trigonal Mn2O6Zn in P-31m / r2SCAN+U / root mean square atomic displacement (Zn, ∥ c, 298 K) 0.089 angstrom / 298 K rms displacement ⟨u_⊥c²⟩^(1/2) of zinc atoms 0.083 angstrom / root mean square atomic displacement (Mn, ∥ c, 298 K) 0.073 angstrom / 298 K rms displacement ⟨u_⊥c²⟩^(1/2) of manganese atoms 0.072 angstrom / root mean square atomic displacement (O, ∥ c, 298 K) 0.093 angstrom / 298 K rms displacement ⟨u_⊥c²⟩^(1/2) of oxygen atoms 0.080 angstrom
FeCo3Al4 in P4/mmm / r2SCAN / root mean square atomic displacement (Fe, ∥ c, 298 K) 0.059 angstrom / 298 K rms displacement ⟨u_⊥c²⟩^(1/2) of iron atoms 0.066 angstrom / root mean square atomic displacement (Co, ∥ c, 298 K) 0.060 angstrom / 298 K rms displacement ⟨u_⊥c²⟩^(1/2) of cobalt atoms 0.057 angstrom / root mean square atomic displacement (Al, ∥ c, 298 K) 0.066 angstrom / 298 K rms displacement ⟨u_⊥c²⟩^(1/2) of aluminum atoms 0.062 angstrom